Computed values

magnesium bismuthide (Ia$\bar{3}$, no. 206) was studied in r²SCAN, where its net magnetisation per formula unit equals 0.00 μB.
Within PBE, MnSnTa$_{2}$O$_{8}$ (C2/m, no. 12) (remark: another spin order may be lower) is found to have a total spin moment per formula unit of 5.00 μB.
fluorite-type tin dioxide was studied in r²SCAN, where its total spin moment equals 0.00 μB per formula unit.
Within r2SCAN+rVV10, CaPtF6 (R-3) is found to have a magnetic moment of 0.00 μB per formula unit.
Fe$_{5}$Pd$_{2}$Pt$_{5}$ (C2/m, no. 12) was studied in r²SCAN, where its magnetic moment per formula unit equals 18.31 μB.
LaY$_{5}$W$_{4}$Sb$_{2}$O$_{24}$ (P2, no. 3) was studied in r²SCAN, where its magnetic moment equals 0.00 μB/formula unit.
Within r²SCAN, Nb$_{3}$B$_{4}$As (P$\bar{6}$m2, no. 187) is found to have a magnetic moment of 0.00 μB per formula unit.
Within r²SCAN, Zr$_{4}$Cu$_{2}$N (Fd$\bar{3}$m, no. 227) is found to have a net moment per formula unit of 1.00 μB.
Within PBE+U, Pb$_{3}$CoTa$_{2}$O$_{9}$ (Cmm2, no. 35) (remark: another spin order may be lower) is found to have a net magnetisation of 3.0 μB per formula unit.
Within r²SCAN, CrFe$_{2}$Rh (I$\bar{4}$m2, no. 119) is found to have a magnetic moment of 3.14 μB/formula unit.
TaFe$_{3}$ (P4/mmm, no. 123) was studied in r²SCAN, where its magnetic moment equals 5.18 μB/formula unit.
AgMoO2(AsO4) (P212121) was studied in r2SCANh, where its total magnetic moment equals 0.00 μB per formula unit.
Fe$_{4}$Sn$_{2}$O$_{9}$F$_{2}$ (C2/m, no. 12) was studied in PBE+U, where its net moment per formula unit equals 0.00 μB.
Within PBE, Mo$_{9}$Os$_{4}$Co$_{2}$ (Cmm2, no. 35) is found to have a net magnetisation of 0.00 μB per formula unit.
Hf$_{2}$BCl$_{2}$ (P$\bar{3}$m1, no. 164) was studied in HSE06+D3, where its magnetic moment equals 0.00 μB per formula unit.
CaBe2Ge2 (P4/nmm) was studied in r²SCAN, where its total spin moment per formula unit equals 0.00 μB.
cesium potassium antimonide (Fm$\bar{3}$m, no. 225) was studied in r2SCAN+rVV10, where its total spin moment per formula unit equals 0.00 μB.
Within WC, Ti5Mn4Fe (P4/mmm) is found to have a magnetic moment of 2.97 μB per formula unit.
ZrOsSb (F-43m) was studied in r²SCAN, where its magnetic moment equals 0.00 μB/formula unit.
Mo3Sb (Pm-3n) was studied in r²SCAN, where its total spin moment equals 0.00 μB per formula unit.
Cs$_{2}$KCeI$_{6}$ (I4/m, no. 87) was studied in r2SCAN+U (remark: the magnetic order is undecided), where its total spin moment per formula unit equals 1.0 μB.
Within r²SCAN, Mn$_{2}$Ni$_{8}$Ga$_{3}$Al$_{2}$Si (R3m, no. 160) (remark: the magnetic order is undecided) is found to have a total magnetic moment of 0.00 μB/formula unit.
BeMnSe$_{2}$ (I$\bar{4}$2d, no. 122) was studied in r²SCAN, where its magnetic moment equals 0.00 μB per formula unit.
Within r²SCAN, zirconium pentatelluride (Cmcm, no. 63) is found to have a magnetic moment of 0.00 μB/formula unit.
Within SCAN, KYbSiS$_{4}$ (P2$_{1}$, no. 4) (remark: in its own antiferromagnetic order) is found to have a total magnetic moment of 0.00 μB/formula unit.
Within r²SCAN, FeScO3 (P63cm) is found to have a magnetic moment per formula unit of 0.00 μB.
Within r2SCAN+D3, trogtalite (cobalt diselenide) is found to have a magnetic moment of 1.00 μB per formula unit.
Within r²SCAN, FeCoAs (P-62m) is found to have a net magnetisation of 0.00 μB per formula unit.
CsReO4 (Pnma) was studied in r²SCAN, where its net moment per formula unit equals 0.00 μB.
Within r²SCAN, PtHg2 (P4/mmm) is found to have a total spin moment of 0.00 μB per formula unit.
Within r2SCAN+rVV10, IrNi4 (I4/mmm) is found to have a total magnetic moment of 3.62 μB/formula unit.
Within r2SCAN+U, NiFeHfO$_{5}$ (Pc, no. 7) is found to have a net magnetic moment of 1.00 μB/formula unit.